First-principles data

Formula; Symmetry; Functional; Result
Co₂FeO₄; Imma; r²SCAN+U; "elastic constant (C11) 300 GPa; elastic constant (C12) 100 GPa; elastic constant (C13) 147 GPa; elastic constant (C22) 310 GPa; elastic constant (C23) 157 GPa; elastic constant (C33) 257 GPa"
CaIrSn; Pnma; r2SCAN meta-GGA; "electrons per atom (filled shells, Ir 5d) 8.4; band centre from the Fermi level (filled shells, Ir 5d) -2.23 eV; electrons per atom (filled shells, Sn 5s) 1.5; band centre from the Fermi level (filled shells, Sn 5s) -7.86 eV; electrons per atom (filled shells, Sn 5p) 3.0; band centre from the Fermi level (filled shells, Sn 5p) -3.20 eV"
MgCd3O4; P-43m; PET-OMAD-S (machine-learned potential); "longitudinal speed of sound in a polycrystal 4.842 km/s; transverse speed of sound in a polycrystal 1.981 km/s; elastic Debye temperature 270.7 K"
ZrP2; P4/nmm; r2SCAN meta-GGA; "reflectance (450 nm) 51 %; reflectance (550 nm) 57 %; reflectance (633 nm) 51 %; reflectance (650 nm) 50 %"